{"formula": "KSmS2(10-14) (R-3m) with a CuAl(11-2) (C2/m) overlayer", "xc": "r2SCAN+rVV10 with HSE06 band edges", "remark": "this method failed a lab check: a barrier's change between two metals on one substrate; 4f levels left out", "electron Schottky barrier [eV]": 0.83, "hole Schottky barrier [eV]": 2.26}
{"formula": "RbO(001) (Immm) with an ErSb(100) (Fm-3m) overlayer", "xc": "r2SCAN+rVV10 with HSE06 band edges", "remark": "this method failed a lab check: a barrier's change between two metals on one substrate; 4f levels left out", "electron Schottky barrier [eV]": 2.66, "hole Schottky barrier [eV]": 0.84}
{"formula": "ZrIr3/In2AsP(110) metal-semiconductor junction", "xc": "r2SCAN with HSE06 band edges", "remark": "this method failed its lab check", "electron Schottky barrier [eV]": -0.03, "hole Schottky barrier [eV]": 0.78}
{"formula": "GeS(100) (Pnma) with a Cu2SnTe3(010) (Imm2) overlayer", "xc": "r2SCAN+rVV10 with HSE06 band edges", "remark": "this method failed a lab check: a barrier's change between two metals on one substrate", "electron Schottky barrier [eV]": 0.94, "hole Schottky barrier [eV]": 0.75}
{"formula": "P63/mmc C(0001) on Pnma Ca2Si(001)", "xc": "r2SCAN+rVV10 with HSE06 band edges", "remark": "this method failed a lab check: a barrier's change between two metals on one substrate", "electron Schottky barrier [eV]": 0.762, "hole Schottky barrier [eV]": -0.0851}
{"formula": "VP on Ge(001)", "xc": "r2SCAN with HSE06 band edges", "remark": "this method failed its lab check", "electron Schottky barrier [eV]": 0.68, "hole Schottky barrier [eV]": -0.02}
{"formula": "ScGa2/InGaAs2(001) metal-semiconductor junction", "xc": "r2SCAN with HSE06 band edges", "remark": "this method failed its lab check", "electron Schottky barrier [eV]": -0.22, "hole Schottky barrier [eV]": 0.74}
{"formula": "AlN(0001)A (P6_3mc) with a PtTe2(0001) (P-3m1) overlayer", "xc": "r2SCAN+rVV10 with HSE06 band edges", "remark": "this method failed a lab check: a barrier's change between two metals on one substrate", "electron Schottky barrier [eV]": 2.15, "hole Schottky barrier [eV]": 3.50}